Compound  Symmetry  Functional  Result
Fe2RhCo2NiGa2  P-4m2  PBEsol  volume of the unit cell 94.58 Å³; number of formula units Z 1
CoNiAl2  P21  MEAM (force field)  unit-cell volume (Z = 2) 99.67 Å³
RuSi37  R3  r²SCAN  conventional cell volume (hexagonal axes) 2291 Å³; number of atoms in the cell 114
HfNi4Au  F-43m  HSE06  cell volume 308.3 Å³; number of formula units Z 4; volume per atom 12.84 Å³
W10AgAu  C2/m  r²SCAN  unit-cell volume 387.2 Å³; number of formula units Z 2
Cd5S2Se2Te  R3m  PET-OMat-S+D3(BJ) (machine-learned potential)  volume of the conventional unit cell (hexagonal axes) 850.7 Å³; number of atoms in the cell 30
TiMo6  Fmmm  MACE-MPA-0 (machine-learned potential)  unit cell volume 441.4 Å³; number of formula units Z 4
CoNiFe14N4  I4/mmm  PBE  volume of the conventional unit cell 430.8 Å³; number of atoms in the cell 40
CaYRu4  P63mc  PBE  volume of the unit cell 214.0 Å³; number of atoms in the cell 12
Cu2InGaS4  I-4  PBEsol  unit cell volume 314.8 Å³; number of atoms in the cell 16; volume per atom 19.68 Å³
Ge5Sn  P3m1  PBEsol  cell volume (Z = 1) 149.0 Å³
In2AlBSb2As2  Cmm2  PBE+D3(BJ)  unit cell volume (16 atoms) 413.3 Å³
Ir3ZnGa2  P4/mmm  r²SCAN  unit-cell volume 82.14 Å³; number of atoms in the cell 6
GaAlSb2  I-42d  HSE06+D3  conventional cell volume (16 atoms) 446.1 Å³
Zn2N  P-3  r²SCAN  cell volume V (63 atoms) 785.0 Å³
Sn3GeO8  Cmmm  PBEsol  cell volume V 275.0 Å³; number of formula units Z 2
VSTe  P-6m2  rVV10  conventional cell volume 129.5 Å³; number of formula units Z 2
Rb5PCl2  P4/mmm  PBE+D3(BJ)  unit-cell volume (8 atoms) 363.7 Å³
Ca3Sn2O7  Cmc21  HSE06  unit cell volume 624.0 Å³; number of formula units Z 4; volume per atom 13.00 Å³
Ag3MnF7  Cm  r2SCAN+rVV10  unit cell volume 292.2 Å³; number of atoms in the cell 22; volume per atom 13.28 Å³
Ga4AlP2Sb3  Cm  MS-B86bl  unit cell volume 510.4 Å³; number of formula units Z 2
FeVMoO7  Pmn21  r2SCAN+U  unit-cell volume (20 atoms) 358.2 Å³
MgMn4Ge3  Ama2  r²SCAN  conventional cell volume (32 atoms) 482.9 Å³; volume per atom 15.09 Å³
Ta2HfC3  Immm  r²SCAN  cell volume (12 atoms) 138.0 Å³